{"compound": "ZrHf2Zn3", "space_group": "P4/mmm, no. 123", "method": "DFT (PBEsol)", "unit cell volume (Z = 1) [Å³]": 104.8}
{"compound": "rutile-type CaBr2", "space_group": "P42/mnm", "method": "r2SCAN+rVV10", "unit cell volume (Z = 2) [Å³]": 198.1, "volume per atom [Å³]": 33.02}
{"compound": "Mn2HgGa", "space_group": "P4/mmm, no. 123", "method": "DFT (PBEsol)", "unit cell volume [Å³]": 58.65, "number of formula units Z": 1}
{"compound": "β-Ti3Au", "method": "EAM (force field)", "unit cell volume (Z = 2) [Å³]": 147.2}
{"compound": "Sr3GeO", "space_group": "Imma, no. 74", "method": "HSE06 hybrid DFT", "unit cell volume (Z = 4) [Å³]": 515.0, "volume per atom [Å³]": 25.75}
{"compound": "C28H22Cl2N4O8Re2", "space_group": "P-1, no. 2", "method": "r2SCAN+rVV10", "unit cell volume (66 atoms) [Å³]": 729.3}
{"compound": "GeSbSe3", "space_group": "R-3, no. 148", "method": "HSE06+D3(BJ)", "unit cell volume (hexagonal axes) [Å³]": 754.5, "number of formula units Z": 6}
{"compound": "TiGe3", "space_group": "I4/mmm, no. 139", "method": "DFT (PBEsol)", "unit cell volume [Å³]": 132.1, "number of formula units Z": 2}
{"compound": "InSbF6", "space_group": "R-3, no. 148", "method": "HSE06 hybrid DFT", "unit cell volume (hexagonal axes) [Å³]": 421.6, "number of formula units Z": 3, "volume per atom [Å³]": 17.57}
{"compound": "wolframite-type scandium niobate", "space_group": "P2/c, no. 13", "method": "r2SCAN meta-GGA", "unit cell volume (12 atoms) [Å³]": 139.6}
{"compound": "Al9Tl3N2", "space_group": "P-3m1, no. 164", "method": "PBEsol+SOC", "unit cell volume (14 atoms) [Å³]": 252.0, "volume per atom [Å³]": 18.00}
{"compound": "B3AsSe2", "space_group": "R3m, no. 160", "method": "r2SCAN+rVV10", "unit cell volume (hexagonal axes) [Å³]": 277.6, "number of formula units Z": 3, "volume per atom [Å³]": 15.42}
{"compound": "BaSrNH", "space_group": "Cm, no. 8", "method": "DFT (PBEsol)", "unit cell volume [Å³]": 488.9, "number of formula units Z": 6, "volume per atom [Å³]": 20.37}
{"compound": "NaTiAs", "space_group": "P4/nmm, no. 129", "method": "revPBE", "unit cell volume (Z = 2) [Å³]": 131.3}
{"compound": "Ir3Ni", "space_group": "P4/mmm, no. 123", "method": "DFT (PBEsol)", "unit cell volume (4 atoms) [Å³]": 52.69}
{"compound": "TiRuS3", "space_group": "P-1, no. 2", "method": "r2SCAN+rVV10", "unit cell volume [Å³]": 335.6, "number of formula units Z": 4}